Simulation summary

Calculations on tetragonal Sc$_{4}$MgSe$_{5}$ (I4/m, #87) with r2SCAN meta-GGA yield an energy above the hull (EAH) of 64 meV per atom, a cohesive energy of the solid of 4.75 eV atom⁻¹, a N(E$_{F}$) of 0.54 per eV per atom, a band value of the electronic specific heat coefficient of 12.8 mJ/(mol K²) and a density ρ of 4.88 g/cm³.
With r2SCAN meta-GGA, we obtain for cubic PtPdTiMg (F$\bar{4}$3m, #216) an energy above the hull (EAH) of 60 meV per atom, a cohesive energy of the solid of 4.85 eV atom⁻¹, a N(E$_{F}$) of 0.72 per eV per atom, a band value of the electronic specific heat coefficient of 6.80 mJ/(mol K²), a density ρ of 9.96 g/cm³ and a formation energy with SOC of -0.792 eV atom⁻¹.
Calculations on FrLaF4 (Pnma) with r2SCAN meta-GGA yield a vibrational entropy at 50 K of 26.4 J/(mol K), a vibrational entropy at 100 K of 70.2 J/(mol K), a vibrational entropy at 200 K of 144.6 J/(mol K), a vibrational entropy at 298 K of 197.4 J/(mol K), a vibrational entropy at 600 K of 297.0 J/(mol K) and a vibrational entropy at 1000 K of 372.6 J/(mol K).
Calculations on rhombohedral Y$_{8}$C$_{3}$OS$_{4}$ (R$\bar{3}$m, #166) with r2SCAN meta-GGA yield an energy above the hull (EAH) of 11 meV per atom, a cohesive energy of the solid of 6.26 eV atom⁻¹, a N(E$_{F}$) of 0.21 per eV per atom, a band value of the electronic specific heat coefficient of 7.8 mJ/(mol K²) and a density ρ of 4.99 g/cm³.
With PBEsol+DMFT, we obtain for CaCuO2 (P4/mmm) an electronic specific heat coefficient C$_{el}$/T of 3.820 mJ/(mol K²).
Calculations on monoclinic AuPd$_{5}$ (C2/m, #12) with r2SCAN meta-GGA yield an energy above the hull (EAH) of 7 meV per atom, a cohesive energy of the solid of 4.02 eV atom⁻¹, a N(E$_{F}$) of 1.21 per eV per atom, a band value of the electronic specific heat coefficient of 17.04 mJ/(mol K²), a density ρ of 13.12 g/cm³ and a formation energy with SOC of -0.037 eV atom⁻¹.
With r2SCAN meta-GGA, we obtain for orthorhombic Ir$_{7}$Fe$_{5}$ (Cmmm, #65) an energy above the hull (EAH) of 112 meV per atom, a cohesive energy of the solid of 6.16 eV atom⁻¹, a N(E$_{F}$) of 0.71 per eV per atom, a band value of the electronic specific heat coefficient of 20.0 mJ/(mol K²), a density ρ of 16.78 g/cm³ and a formation energy with SOC of -0.061 eV atom⁻¹.
Calculations on tetragonal Ir$_{2}$Sc$_{2}$La (I4/mmm, #139) with r2SCAN meta-GGA yield an energy above the hull (EAH) of 36 meV per atom, a cohesive energy of the solid of 6.12 eV atom⁻¹, a N(E$_{F}$) of 0.59 per eV per atom, a band value of the electronic specific heat coefficient of 6.95 mJ/(mol K²), a density ρ of 9.25 g/cm³ and a formation energy with SOC of -0.867 eV atom⁻¹.
Calculations on glassy cobalt-tantalum-phosphorus (71 at.% Co, 18 at.% Ta and 11 at.% P) with r2SCAN meta-GGA (remark: a learned potential made the glass) yield a vibrational entropy at 300 K of 3.68 k_B per atom and an E$_{ZPE}$ of 36.7 meV per atom.
With PBEsol+DMFT, we obtain for Pt2Mo-type Ni$_{2}$V (-1.6% isotropic strain within the (010) plane) an electronic specific heat coefficient C$_{el}$/T of 8.142 mJ/(mol K²).
Calculations on orthorhombic InCo$_{2}$La$_{6}$ (Immm, #71) with r2SCAN meta-GGA yield an energy above the hull (EAH) of 43 meV per atom, a cohesive energy of the solid of 4.11 eV atom⁻¹, a N(E$_{F}$) of 1.03 per eV per atom, a band value of the electronic specific heat coefficient of 21.96 mJ/(mol K²) and a density ρ of 6.75 g/cm³.
With r2SCAN meta-GGA, we obtain for orthorhombic InAg$_{3}$Ba$_{3}$ (Cmcm, #63) an energy above the hull (EAH) of 32 meV per atom, a cohesive energy of the solid of 2.78 eV atom⁻¹, a N(E$_{F}$) of 0.70 per eV per atom, a band value of the electronic specific heat coefficient of 11.55 mJ/(mol K²) and a density ρ of 6.11 g/cm³.
Calculations on CaAl6 (P4/nbm) with r2SCAN meta-GGA yield an energy above the hull (EAH) of 77 meV per atom, a cohesive energy of the solid of 3.45 eV atom⁻¹, a N(E$_{F}$) of 0.29 per eV per atom, a band value of the electronic specific heat coefficient of 4.83 mJ/(mol K²) and a density ρ of 2.41 g/cm³.
With PBEsol+DMFT, we obtain for tetragonal NbTiSr$_{2}$O$_{6}$ (I4/m, #87) (fixed Sr$_{2}$AlNbO$_{6}$ cell) an electronic specific heat coefficient C$_{el}$/T of 7.25 mJ/(mol K²).
With PBEsol+DMFT, we obtain for tetragonal NiRu$_{2}$Nb (P4/mmm, #123) an electronic specific heat coefficient C$_{el}$/T of 10.076 mJ/(mol K²).
Calculations on HfZrO4 (Cmmm) with GGA-PBEsol yield a lowest zone-centre optic mode frequency (negative when imaginary) of 109.8 cm^-1, a directionally averaged linear coefficient of thermal expansion (CTE) at 300 K of 2.236 10⁻⁶/K, a Grüneisen γ(300 K) of 0.565, a constant-pressure heat capacity (Cp) at 300 K of 116.22 J/(mol K) and an entropy at 298.15 K of 120.66 J/(mol K).
With PBEsol+DMFT, we obtain for rhombohedral In$_{4}$Ni$_{2}$Pt (R$\bar{3}$m, #166) an electronic specific heat coefficient C$_{el}$/T of 10.472 mJ/(mol K²).
Calculations on orthorhombic Ni$_{4}$Ir (Immm, #71) with PBEsol+DMFT yield an electronic specific heat coefficient C$_{el}$/T of 34.195 mJ/(mol K²).
With r2SCAN meta-GGA, we obtain for half-Heusler BiPtSc an isochoric molar heat capacity at 50 K of 28.8 J/(mol K), an isochoric molar heat capacity at 100 K of 53.7 J/(mol K), an isochoric molar heat capacity at 200 K of 68.1 J/(mol K), an isochoric molar heat capacity at 298 K of 71.7 J/(mol K), an isochoric molar heat capacity at 600 K of 74.1 J/(mol K) and an isochoric molar heat capacity at 1000 K of 74.4 J/(mol K).
Calculations on orthorhombic IrPbTlO$_{4}$ (Imma, #74) with r2SCAN meta-GGA yield an energy above the hull (EAH) of 90 meV per atom, a cohesive energy of the solid of 4.28 eV atom⁻¹, a N(E$_{F}$) of 0.11 per eV per atom, a band value of the electronic specific heat coefficient of 1.82 mJ/(mol K²), a density ρ of 9.91 g/cm³ and a formation energy with SOC of -0.890 eV atom⁻¹.
With PBEsol+DMFT, we obtain for the (10$\bar{1}$0) face of hexagonal RhHfGe (P$\bar{6}$2m, #189) (5.7 Å thick layer) an electronic specific heat coefficient C$_{el}$/T of 5.628 mJ/(mol K²).
With r2SCAN meta-GGA, we obtain for tetragonal GaWCo$_{2}$ (P4/mmm, #123) an energy above the hull (EAH) of 47 meV per atom, a cohesive energy of the solid of 5.11 eV atom⁻¹, a N(E$_{F}$) of 0.32 per eV per atom, a band value of the electronic specific heat coefficient of 2.96 mJ/(mol K²), a density ρ of 12.31 g/cm³ and a formation energy with SOC of -0.041 eV atom⁻¹.
Calculations on tetragonal AuNb$_{2}$ (I4/mmm, #139) with r2SCAN meta-GGA yield an energy above the hull (EAH) of 22 meV per atom, a cohesive energy of the solid of 5.57 eV atom⁻¹, a N(E$_{F}$) of 0.57 per eV per atom, a band value of the electronic specific heat coefficient of 4.05 mJ/(mol K²), a density ρ of 12.01 g/cm³ and a formation energy with SOC of -0.171 eV atom⁻¹.
With r2SCAN meta-GGA, we obtain for tetragonal Ga$_{7}$PdSr$_{2}$ (P$\bar{4}$m2, #115) an energy above the hull (EAH) of 22 meV per atom, a cohesive energy of the solid of 3.30 eV atom⁻¹, a N(E$_{F}$) of 0.31 per eV per atom, a band value of the electronic specific heat coefficient of 7.3 mJ/(mol K²) and a density ρ of 6.23 g/cm³.
Calculations on rhombohedral CuGeAsSe (R3m, #160) with r2SCAN meta-GGA yield a C$_{p}$(300 K) of 95.2 J/(mol K), a specific heat (300 K) of 0.329 J g⁻¹ K⁻¹ and a molar electronic heat capacity C$_{e}$ of 0.4 J/(mol K).
Calculations on SiB2O5 (Pbam) with r²SCAN, harmonic, at constant volume yield a constant-volume heat capacity at 298 K (r2SCAN, harmonic approximation) of 100.0 J/(mol K).
Calculations on CsMg4As3 (P4/mmm) with PET-OMAD-S (machine-learned potential) yield a lowest zone-centre optic mode frequency (negative when imaginary) of 41.83 cm^-1, a directionally averaged linear coefficient of thermal expansion (CTE) at 300 K of 19.58 10⁻⁶/K, a linear thermal expansivity normal to the c-axis at 300 K of 8.661 10⁻⁶/K, a linear expansion coefficient α$_{∥c}$ at 300 K of 41.41 10⁻⁶/K, a Grüneisen γ(300 K) of 1.021 and a constant-pressure heat capacity (Cp) at 300 K of 190.16 J/(mol K).
With r2SCAN meta-GGA, we obtain for Sr2Ge (P63/mmc) an energy above the hull (EAH) of 84 meV per atom, a cohesive energy of the solid of 3.06 eV atom⁻¹, a N(E$_{F}$) of 0.04 per eV per atom, a band value of the electronic specific heat coefficient of 0.30 mJ/(mol K²) and a density ρ of 4.27 g/cm³.
With r2SCAN meta-GGA, we obtain for trigonal AlGaBaH$_{2}$ (P3m1, #156) an energy above the hull (EAH) of 0.0 meV per atom, a cohesive energy of the solid of 3.13 eV atom⁻¹, a N(E$_{F}$) of 0.04 per eV per atom, a band value of the electronic specific heat coefficient of 0.55 mJ/(mol K²) and a density ρ of 4.36 g/cm³.
Calculations on the (001) face of orthorhombic IrTiSc (Pnma, #62) (7.7 Å thick layer) with PBEsol+DMFT yield an electronic specific heat coefficient C$_{el}$/T of 13.602 mJ/(mol K²).
With PBEsol+DMFT, we obtain for monoclinic Ti$_{3}$ZrHf$_{2}$N$_{6}$ (C2/m, #12) (6 GPa) an electronic specific heat coefficient C$_{el}$/T of 11.38 mJ/(mol K²).
With r²SCAN+rVV10, we obtain for Hf$_{24.7}$Ge$_{8.7}$O$_{66.7}$ glass (remark: a learned potential made the glass) a vibrational entropy at 300 K of 2.37 k_B per atom and an E$_{ZPE}$ of 70.7 meV per atom.